According to r2SCAN, NdBi2O4I (space group P4/mmm) (at 300 K) has a frequency below which heat is carried in 100 nm grains (50%) of 70 cm-1 and a frequency below which heat is carried in 100 nm grains (90%) of 288 cm-1.

At the r2SCAN level, S<sub>5</sub>Sm<sub>2</sub>Sn (space group Pbam) (at 600 kelvin) shows a frequency below which heat is carried in 100 nm grains (50%) of 70 cm-1 and a frequency below which heat is carried in 100 nm grains (90%) of 152 cm-1.

At the r²SCAN+rVV10 level, PaS<sub>4</sub>Y (space group C2/m) (at 600 kelvin) shows a frequency below which heat is carried in 100 nm grains (50%) of 62 cm-1 and a frequency below which heat is carried in 100 nm grains (90%) of 134 cm-1.

At the r²SCAN+rVV10 level, As<sub>2</sub>Te<sub>5</sub> (space group C2/m) (at 600 kelvin) shows a frequency below which heat is carried in 100 nm grains (50%) of 39 cm-1 and a frequency below which heat is carried in 100 nm grains (90%) of 124 cm-1.

At the r2SCAN level, Al<sub>2</sub>GaP<sub>3</sub> (space group Cc) (at 600 kelvin) shows a frequency below which heat is carried in 100 nm grains (50%) of 93 cm-1 and a frequency below which heat is carried in 100 nm grains (90%) of 210 cm-1.

According to r²SCAN+U, FeO<sub>6</sub>Sr<sub>3</sub>Y (space group R-3c) (at 300 kelvin) has a frequency below which heat is carried in 100 nm grains (50%) of 87 cm-1 and a frequency below which heat is carried in 100 nm grains (90%) of 283 cm-1.

According to r²SCAN+U, MnGeO3 (space group C2/c) (at 600 K) has a frequency below which heat is carried in 100 nm grains (50%) of 75 cm-1 and a frequency below which heat is carried in 100 nm grains (90%) of 235 cm-1.

According to r²SCAN+rVV10, NbS2Br2 (space group C2/m) (at 300 K) has a frequency below which heat is carried in 100 nm grains (50%) of 52 cm-1 and a frequency below which heat is carried in 100 nm grains (90%) of 109 cm-1.

At the r²SCAN+rVV10 level, α-BrHfN (at 300 kelvin) shows a frequency below which heat is carried in 100 nm grains (50%) of 104 cm-1 and a frequency below which heat is carried in 100 nm grains (90%) of 491 cm-1.

According to r²SCAN+rVV10, AlGaMgSe<sub>2</sub>Te<sub>2</sub> (space group P1) (at 600 kelvin) has a frequency below which heat is carried in 100 nm grains (50%) of 42 cm-1 and a frequency below which heat is carried in 100 nm grains (90%) of 87 cm-1.

According to r2SCAN, HfNiGe (space group F-43m) (at 300 K) has a frequency below which heat is carried in 100 nm grains (50%) of 83 cm-1 and a frequency below which heat is carried in 100 nm grains (90%) of 144 cm-1.

At the r2SCAN level, GaO<sub>4</sub>V (space group Cmcm) (at 300 kelvin) shows a frequency below which heat is carried in 100 nm grains (50%) of 108 cm-1 and a frequency below which heat is carried in 100 nm grains (90%) of 296 cm-1.

According to r²SCAN+U, delafossite AgCrO2 (space group R-3m) (at 600 K) has a frequency below which heat is carried in 100 nm grains (50%) of 176 cm-1 and a frequency below which heat is carried in 100 nm grains (90%) of 339 cm-1.

According to r2SCAN, La2SiO4Se (space group Pbcm) (at 600 K) has a frequency below which heat is carried in 100 nm grains (50%) of 75 cm-1 and a frequency below which heat is carried in 100 nm grains (90%) of 449 cm-1.

According to r2SCAN, BaCdAs2O7 (space group P-1) (at 300 K) has a frequency below which heat is carried in 100 nm grains (50%) of 45 cm-1 and a frequency below which heat is carried in 100 nm grains (90%) of 308 cm-1.

According to r²SCAN+U, FeO<sub>6</sub>PdSb (space group P-31c) (at 300 kelvin) has a frequency below which heat is carried in 100 nm grains (50%) of 109 cm-1 and a frequency below which heat is carried in 100 nm grains (90%) of 279 cm-1.

According to r²SCAN+rVV10, Ag<sub>2</sub>SSnTe<sub>3</sub>Zn (space group Cm) (at 300 kelvin) has a frequency below which heat is carried in 100 nm grains (50%) of 35 cm-1 and a frequency below which heat is carried in 100 nm grains (90%) of 77 cm-1.

According to r2SCAN, BrLa<sub>3</sub>O<sub>4</sub> (space group Cmcm) (at 300 kelvin) has a frequency below which heat is carried in 100 nm grains (50%) of 82 cm-1 and a frequency below which heat is carried in 100 nm grains (90%) of 230 cm-1.

At the r2SCAN level, Zr(AsO4)F (space group C2/m) (at 600 K) shows a frequency below which heat is carried in 100 nm grains (50%) of 79 cm-1 and a frequency below which heat is carried in 100 nm grains (90%) of 429 cm-1.

At the r2SCAN level, InLiO<sub>8</sub>W<sub>2</sub> (space group C2/c) (at 600 kelvin) shows a frequency below which heat is carried in 100 nm grains (50%) of 64 cm-1 and a frequency below which heat is carried in 100 nm grains (90%) of 686 cm-1.

At the r2SCAN level, CaTa2O6 (space group C2/m) (at 300 K) shows a frequency below which heat is carried in 100 nm grains (50%) of 84 cm-1 and a frequency below which heat is carried in 100 nm grains (90%) of 338 cm-1.

At the r2SCAN level, AlBaFO<sub>4</sub>Sr<sub>2</sub> (space group I4/mcm) (at 600 kelvin) shows a frequency below which heat is carried in 100 nm grains (50%) of 78 cm-1 and a frequency below which heat is carried in 100 nm grains (90%) of 359 cm-1.

At the r²SCAN+U level, F<sub>6</sub>NiPt (space group R-3) (at 300 kelvin) shows a frequency below which heat is carried in 100 nm grains (50%) of 73 cm-1 and a frequency below which heat is carried in 100 nm grains (90%) of 188 cm-1.

According to r²SCAN+rVV10, Ag<sub>2</sub>S<sub>2</sub>SnTe<sub>2</sub>Zn (space group Fmm2) (at 300 kelvin) has a frequency below which heat is carried in 100 nm grains (50%) of 40 cm-1 and a frequency below which heat is carried in 100 nm grains (90%) of 91 cm-1.